- Au(111) contact to ML BiOI: r²SCAN+rVV10 with HSE06 band edges (remark: this method failed a lab check: a barrier's change between two contacts, against spectra) Schottky barrier to the valence band 2.29 eV
- Rb2In2As2O in C2/m: r²SCAN+rVV10 rigidity modulus 20 GPa, Young's modulus 50 GPa